According to DFT-HSE06, a complex of an Y dopant on a Zr site and a Mg dopant on a Zr site (Y<sub>Zr</sub>–Mg<sub>Zr</sub>) in monoclinic zirconium(IV) oxide in P2<sub>1</sub>/c, monoclinic (remark: the host may rearrange around Mg_Zr–Y_Zr(+1)) has a transition level above valence band (+1/0) of 0.71 eV and a transition level below conduction band (+1/0) of 4.50 eV.
At the DFT-r2SCAN level, CoLa<sub>2</sub>Sr in P-3m1, trigonal shows a magnetisation of 0.032 T and a spin polarisation at Fermi level of 26 %.
According to r2SCAN with HSE06 band edges, a Be dopant on an Al site (Be<sub>Al</sub>) in alpha-aluminium orthophosphate (remark: further charges may be stable) has a zero phonon line (electron capture at charge 0) of 5.12 eV, a relaxation energy (electron capture at charge 0) of 1.58 eV, a mean phonon energy (electron capture at charge 0) of 99 meV, a lower bound on the Huang Rhys factor (electron capture at charge 0) of 16.0, a classical barrier to nonradiative capture (electron capture at charge 0) of 1.98 eV and an emission peak if radiative (electron capture at charge 0) of 3.54 eV.
At the r2SCAN with spin–orbit coupling level, IrRhVZn in Pmm2, orthorhombic shows an orbital moments (spins along c, V) of 0.032 μB.
According to DFT-r2SCAN, Ca<sub>2</sub>LaPt in Pnma, orthorhombic has a site moments (La) of 0.08 μB.
At the r2SCAN+rVV10 level, Ba<sub>2</sub>S<sub>2</sub>Se<sub>2</sub>Zr in I4/mmm, tetragonal shows a mean on site force constant (Ba) of 51 N/m, a mean on site force constant (Zr) of 181 N/m, a mean on site force constant (Se) of 68 N/m and a mean on site force constant (S) of 123 N/m.
According to r2SCAN+rVV10, platinum triiodide (PtI<sub>3</sub>) in C2/c, monoclinic has an elastic constant (C11) of 29.1 GPa, an elastic constant (C12) of 11.5 GPa, an elastic constant (C13) of 13.9 GPa, an elastic constant (C22) of 39.5 GPa, an elastic constant (C23) of 18.0 GPa and an elastic constant (C33) of 56.6 GPa.
At the HSEsol level, CuRu in Pm-3m, cubic shows a density of states within about 0.2 eV of the Fermi level of 0.775 states/eV per atom and a mean Fermi velocity of 5.734 10⁵ m/s.
At the DFT-HSE06 level, H in an interstitial position (H<sub>i</sub>) in AgBi<sub>2</sub>InS<sub>5</sub> in Cmc2<sub>1</sub>, orthorhombic shows a transition level above valence band (+1/-1) of 1.61 eV and a transition level below conduction band (+1/-1) of 0.26 eV.
At the Boltzmann equation in r2SCAN level, zinc orthosilicate-III in Pnma, orthorhombic shows a share of the lattice thermal conductivity that is tunnelling between modes at 300 K by the Boltzmann equation in r2SCAN of 1.90 %, a ratio of the best direction's lattice thermal conductivity to the worst's at 300 K by the Boltzmann equation in r2SCAN of 1.45, a lattice thermal conductivity in r2SCAN at 300 K in the worst direction of 8.80 W/(m K), a mean width of the phonons, as a share of their frequency, at 300 K by the Boltzmann equation in r2SCAN of 1.25 % and a mean lattice thermal conductivity at 300 K by the Boltzmann equation in r2SCAN of 11.43 W/(m K).
According to DFT-r2SCAN, recoil-free γ-ray resonance absorption by antimony-121 in NiSb<sub>2</sub>Ti<sub>5</sub> in I4/mcm, tetragonal has an isomer shift against InSb (Sb) of 2.19 mm/s, a quadrupole coupling (Sb) of -5.56 mm/s, a field gradient Vzz (Sb) of 12.7 ×10²¹ V/m² and a field gradient's asymmetry (Sb) of 0.82.
According to r2SCAN+U, K3Ce2YO6 in C2/m has an energy of formation of -3.01 eV/atom.
At the DFT-r2SCAN level, HNpS in P-6m2, hexagonal shows an energy of formation of -1.57 eV/atom.
At the r2SCAN+D3(BJ) level, InGa7Te2Se6 in P3m1 (at 2 GPa) shows a volume of 25.1 Å³/atom.
According to DFT-r2SCAN, Al<sub>2</sub>CdO<sub>6</sub>Te in C2/c, monoclinic has a mean Bader charge (Cd) of 1.36 e, a mean Bader charge (Al) of 2.57 e, a mean Bader charge (Te) of 2.44 e and a mean Bader charge (O) of -1.49 e.
According to DFT-r2SCAN, the (112) surface plane of BiFeO in C2/m, monoclinic (remark: perhaps lowered by a distortion) has a surface energy of 0.41 J/m2.
At the DFT-HSE06 level, Cu<sub>2</sub>F<sub>6</sub>Y in C2/m, monoclinic shows a sizes of the largest moments within atomic spheres (Cu) of 0.44 μB.
According to r2SCAN+rVV10, B<sub>2</sub>O<sub>5</sub>Si in C222<sub>1</sub>, orthorhombic has a shear modulus of 24 GPa and a Young's modulus of 55 GPa.
At the DFT-r2SCAN level, AgAuYZn in F-43m, cubic shows a mean Bader charge (Y) of 1.75 e, a mean Bader charge (Ag) of -0.62 e, a mean Bader charge (Au) of -1.26 e and a mean Bader charge (Zn) of 0.12 e.
At the r2SCAN+rVV10 level, C6H4N2O5 in P212121 shows an energy above hull of 557 meV/atom, a cohesive energy of 4.89 eV/atom and a density of 1.80 g/cm³.
According to DFT-r2SCAN, AlCs<sub>3</sub>O<sub>3</sub> in P2<sub>1</sub>/c, monoclinic (at 300 K) has a lattice thermal conductivity (a) of 0.58 W/(m K), a lattice thermal conductivity (b) of 0.41 W/(m K) and a lattice thermal conductivity (c) of 0.60 W/(m K).
At the DFT-HSE06 level, CrPSe<sub>4</sub> in C2/m, monoclinic shows an electronic permittivity of 7.88, a refractive index of 2.81, a birefringence of 0.775, a reflectance below the gap of 0.225 and an electronic polarisability of 23.4 Å³ per formula unit.
At the DFT-r2SCAN level, AlRhSc<sub>4</sub> in F-43m, cubic shows a permittivity at 633 nm (ε1) of 1.4 and a permittivity at 633 nm (ε2) of 20.
According to DFT-r2SCAN, titanium monosulphide (TiS) in I4<sub>1</sub>md, tetragonal has a sunlight absorbed by an opaque piece of 49 %, a daylight through a 10 nm film of 31 %, a width of hyperbolic range of 0.00 eV and a mean interband ε2 from 800 to 2500 nm of 31.
According to DFT-r2SCAN, YSb3Te6 in P21/m has a volume of 34.6 Å³/atom.
According to DFT-HSE06, interstitial hydrogen segregated at the Ti<sub>5</sub>Si<sub>3</sub>(10-11)/Si(001) interface (1.69×10¹⁴ per cm²) (remark: an idealized interface; the same calculation in r2SCAN failed its lab check) has a shift of the electron barrier (doped less clean) of -0.02 eV.
At the r2SCAN with spin–orbit coupling level, electron carriers in CaMgSn in Pnma, orthorhombic (remark: The undoped crystal's own electrons and holes change the coefficient by 10 μV/K or more up to 10²⁰ per cm³ at 300 K, up to 10²⁰ at 600 K and up to 10²⁰ at 900 K, and the second set's often at heavier doping and lower temperature too. Those values hang on the overlap, and on giving electrons and holes the same relaxation time. r2SCAN can close a real gap. HSE06 gives these bands no gap) shows a Seebeck coefficient at 900 K (doping 1e+18 per cm³) of -40 μV/K, a Seebeck coefficient at 900 K (doping 1e+19 per cm³) of -44 μV/K, a Seebeck coefficient at 900 K (doping 1e+20 per cm³) of -82 μV/K and a Seebeck coefficient at 900 K (doping 1e+21 per cm³) of -113 μV/K.
According to DFT-HSE06, a La dopant on a Sr site (La<sub>Sr</sub>) in F<sub>7</sub>SrTa in P2<sub>1</sub>/m, monoclinic (remark: further charges may be stable) has a transition level above valence band (+1/0) of 7.11 eV and a transition level below conduction band (+1/0) of 0.73 eV.
At the r2SCAN+rVV10 level, C26H20N6 in P-1 shows a mean Bader basin volume (C) of 10.1 Å³, a mean Bader basin volume (H) of 5.8 Å³ and a mean Bader basin volume (N) of 18.0 Å³.
At the DFT-r2SCAN level, La2AsO2 in I4/mmm shows a plasma frequency of 3.64 eV, a rms Fermi velocity of 7.18 ×10⁵ m/s, a resistivity times mean free path of 26.6 ×10⁻¹⁶ Ω m², a lowest plasma frequency of 0.18 eV, a highest plasma frequency of 4.46 eV and a resistivity times mean free path along best axis of 17.7 ×10⁻¹⁶ Ω m².
According to DFT-r2SCAN, Li<sub>4</sub>MgPt<sub>2</sub>Zn in P-4m2, tetragonal has a nearest neighbours (Li–Li) of 2.58 Å, a nearest neighbours (Li–Zn) of 2.58 Å, a nearest neighbours (Li–Pt) of 2.61 Å and a nearest neighbours (Mg–Pt) of 2.70 Å.
At the DFT-r2SCAN level, Ca6Ag3Ge5 in Cm shows a states at the Fermi level per eV per atom of its element (Ca 3d) of 0.32, a states at the Fermi level per eV per atom of its element (Ag 4d) of 0.058, a states at the Fermi level per eV per atom of its element (Ge 4s) of 0.010 and a states at the Fermi level per eV per atom of its element (Ge 4p) of 0.44.